Calculated properties

Task: estimate the MS1 result for LuInOSe2 [P4/nmm].
Answer: unit-cell volume (Z = 2) 208.0 Å³ and volume per atom 20.80 Å³

Task: estimate the PET-OMAD-S (machine-learned potential) result for Cd3ZnS2Te2 [R3m].
Answer: unit-cell volume (hexagonal axes) 664.4 Å³ and number of atoms in the cell 24

Q: What does DFT (r2SCAN) give for Na2Sr8Si3Bi2 [R-3m]?
A: The unit-cell volume (hexagonal axes) is 1709 Å³ and the number of atoms in the cell is 45.

Task: estimate the DFT (LDA) result for trigonal CuSnSb [P3m1].
Answer: unit-cell volume 65.84 Å³ and number of formula units Z 1

Task: estimate the DFT (r2SCAN) result for tetragonal Ba₅Nb₂O₉ [I4/mmm].
Answer: unit-cell volume 538.6 Å³, number of atoms in the cell 32 and volume per atom 16.83 Å³

Task: estimate the PET-OMat-S (machine-learned potential) result for orthorhombic Cu₃Au₂AgPb₂ [Amm2].
Answer: unit-cell volume 311.2 Å³ and number of formula units Z 2

Task: estimate the DFT (PBE) result for tetragonal Ni₂Ga₂Sn [P4̄c2].
Answer: unit-cell volume (20 atoms) 323.4 Å³

Task: estimate the PET-OMAD-S (machine-learned potential) result for orthorhombic tantalum disilicide [Cmcm] (remark: doubtful: it relaxed to a cell whose proportions differ from the given one's by over 8%).
Answer: unit-cell volume 175.1 Å³, number of formula units Z 4 and volume per atom 14.59 Å³

Q: What does DFT (r2SCAN) give for tetragonal Y₆Cu₂ZnAg₃ [I4mm]?
A: The unit-cell volume is 542.5 Å³ and the number of atoms in the cell is 24.

Task: estimate the DFT (r2SCAN) result for tetragonal RhCuAl₂ [P4/mmm].
Answer: unit-cell volume 52.35 Å³ and number of formula units Z 1

Q: What does PET-OMat-S+D3(BJ) (machine-learned potential) give for BiSbS2 [P3m1]?
A: The unit-cell volume is 312.2 Å³ and the number of atoms in the cell is 12.

Task: estimate the hybrid DFT (HSE06) result for cubic La₃Ag₃Bi₄ [I4̄3d].
Answer: unit-cell volume (40 atoms) 1122 Å³ and volume per atom 28.06 Å³

Task: estimate the MACE-MPA-0 (machine-learned potential) result for cubic NaAg₃ZrS₄ [P4̄3m].
Answer: unit-cell volume (Z = 1) 235.0 Å³

Q: What does PET-OMAD-S (machine-learned potential) give for monoclinic Pb₃S₂Br₂ [C2/m]?
A: The unit-cell volume (Z = 2) is 445.0 Å³ and the volume per atom is 31.79 Å³.

Q: What does DFT (PBEsol) give for tetragonal La₂Rh₂Pd [P4/mbm]?
A: The unit-cell volume (Z = 2) is 209.3 Å³ and the volume per atom is 20.93 Å³.

Q: What does hybrid DFT (HSE06) give for GaAl3P3Sb [Amm2]?
A: The unit-cell volume is 360.4 Å³, the number of atoms in the cell is 16 and the volume per atom is 22.53 Å³.

Task: estimate the DFT (r2SCAN) result for rhombohedral NaSiB₃ [R3̄m].
Answer: unit-cell volume (hexagonal axes) 353.7 Å³, number of atoms in the cell 30 and volume per atom 11.79 Å³

Q: What does DFT (r2SCAN) give for Na5SbO5 [C2/c]?
A: The unit-cell volume (44 atoms) is 611.2 Å³ and the volume per atom is 13.89 Å³.

Q: What does DFT (r2SCAN) give for CaZn4Ga2Ge2 [P4/mmm]?
A: The unit-cell volume (Z = 1) is 160.2 Å³.

Q: What does DFT (PBE) give for monoclinic Mg₃BeO₄ [Cm]?
A: The unit-cell volume (16 atoms) is 172.9 Å³.

Task: estimate the DFT (r2SCAN) result for tetragonal La₅Al₂Ge [I4/mcm].
Answer: unit-cell volume (32 atoms) 959.0 Å³

Q: What does PET-OMat-S (machine-learned potential) give for monoclinic Co₃PtPd₃Al [C2/c]?
A: The unit-cell volume (Z = 4) is 436.1 Å³.

Task: estimate the DFT (r2SCAN) result for orthorhombic BaCaSnAs₂ [Cmc2₁].
Answer: unit-cell volume 610.6 Å³, number of atoms in the cell 20 and volume per atom 30.53 Å³

Q: What does MACE-MPA-0 (machine-learned potential) give for VTa2C3 [P-3m1]?
A: The unit-cell volume is 125.9 Å³, the number of atoms in the cell is 12 and the volume per atom is 10.49 Å³.